Calculated properties

Q: What does HSE06 give for LiRuO2 in Pnnm?
A: The magnitude of the largest Ru magnetic moment within atomic spheres is 0.24 Bohr magnetons.